DFT results

Na₂CrH₂F₈ (space group C2/m) by r2SCAN+U => quadrupole coupling size (Cr) 31.4 MHz, highest NQR line (Cr) 15.7 MHz, field gradient Vzz (H) 3.02 ×10²¹ V/m², field gradient's asymmetry (H) 0.01, quadrupole coupling size (H) 0.209 MHz, highest NQR line (H) 0.157 MHz
Mg₂NiRh (space group P4/mmm) by r2SCAN => quadrupole coupling size (Ni) 8.90 MHz, highest NQR line (Ni) 4.45 MHz, field gradient Vzz (Rh) 1.55 ×10²¹ V/m², field gradient's asymmetry (Rh) 0.00